hexagonal GdCl<sub>3</sub>
functional: r2SCAN+SOC
spin magnetisation: 0.83 T
experiment: saturation magnetisation 0.844 T (Y(OH)3 type)

BaSe(100) [Fm-3m] with a CdSe(110) [F-43m] overlayer
functional: r2SCAN+rVV10
work of separation: 0.402 J m-2
shortest interatomic distance across the interface: 2.74 Å
interfacial dipole energy: 1.66 eV

Ag2 Mg1 S4 Te1 (#74)
functional: DFT (r2SCAN)
unscreened plasma frequency: 1.25 eV
root-mean-square Fermi velocity: 4.71 ×10⁵ m/s
product of resistivity and mean free path: 158 ×10⁻¹⁶ Ω m²
lowest free-carrier plasma energy: 0.97 eV
ħω_p (max): 1.48 eV
resistivity–mean free path product along the best axis: 114 ×10⁻¹⁶ Ω m²

Sn3GeO5 (P21)
functional: DFT (r2SCAN)
mean Bader charge on tin atoms: 1.40 e
mean Bader charge on germanium atoms: 2.44 e
mean Bader charge on oxygen atoms: -1.33 e

BaCuGe2 (R-3m)
functional: DFT (r2SCAN)
EFG tensor eigenvalue V<sub>zz</sub> for Ba: -2.98 ×10²¹ V/m²
η of the EFG at Ba: 0.00
Ba quadrupolar coupling magnitude: 17.0 MHz
highest Ba NQR frequency: 8.50 MHz
EFG tensor eigenvalue V<sub>zz</sub> for Cu: -1.59 ×10²¹ V/m²
η of the EFG at Cu: 0.00

KNa4CuO2Se (P4/mmm)
functional: MACE-MPA-0 (machine-learned potential)
formation enthalpy: -1.2 eV per atom

Al1 Cu1 Ir1 Mg3 Y3 (#174)
functional: DFT (r2SCAN)
lightness in the CIE L*a*b* color space: 82
colour parameter a*: 0.00
CIE 1976 b* coordinate: 4
CIE 1976 a,b chroma: 4

Ba2 N1 Ni2 Sn2 (#12)
functional: DFT (r2SCAN)
formation enthalpy: -0.6 eV per atom

La5 Sn1 Te4 (#87)
functional: r2SCAN+rVV10
5d-projected local density of states at the Fermi level per eV per lanthanum atom: 0.76
4f-projected local density of states at the Fermi level per eV per lanthanum atom: 0.16
5s-projected local density of states at the Fermi level per eV per tin atom: 0.005
5p-projected local density of states at the Fermi level per eV per tin atom: 0.19
5s-projected local density of states at the Fermi level per eV per tellurium atom: 0.003
5p-projected local density of states at the Fermi level per eV per tellurium atom: 0.065

Ge1 Rb4 S6 Tc1 (#1)
functional: r2SCAN+rVV10
atomic volume: 30 Å³/atom

Mg1 Pd1 Yb4 (#216)
functional: DFT (r2SCAN)
stiffness matrix element C<sub>11</sub>: 62.3 GPa
stiffness matrix element C<sub>12</sub>: 22.1 GPa
stiffness matrix element C<sub>44</sub>: 14.0 GPa

C2 Mn1 O6 (#148), free-standing 2D crystal, 4-layer-thick film
functional: MS-B86bl
calculated bandgap: 2.1 eV

Ca5ZnO6 (C2/m)
functional: DFT (r2SCAN)
B/G: 1.78
longitudinal acoustic velocity: 7.53 km/s
shear sound velocity: 4.27 km/s
v<sub>m</sub>: 4.75 km/s
T<sub>Debye</sub>: 600 K
amorphous limit of the lattice thermal conductivity: 1.6 W/mK

Au2 Bi1 In1 (#59)
functional: DFT (r2SCAN)
interband contribution to ε<sub>2</sub> at 0.5 eV: 102
interband contribution to ε<sub>2</sub> at 0.75 eV: 90
interband contribution to ε<sub>2</sub> at 1 eV: 57
interband contribution to ε<sub>2</sub> at 1.25 eV: 47
interband contribution to ε<sub>2</sub> at 1.5 eV: 38
interband contribution to ε<sub>2</sub> at 2 eV: 18

Ag1 Al1 Cd2 S4 (#121), V<sub>S</sub> defect
functional: DD-RSH-CAM
(2+/0) defect level above the top of the valence band: 1.66 eV
(2+/0) defect level below the bottom of the conduction band: 1.47 eV
(0/-) defect level above the top of the valence band: 3.10 eV
(0/-) defect level below the bottom of the conduction band: 0.03 eV

hexagonal close-packed Re
functional: DFT (r2SCAN)
lightness in the CIE L*a*b* color space: 79
colour parameter a*: 1
CIE 1976 b* coordinate: -3
CIE 1976 a,b chroma: 3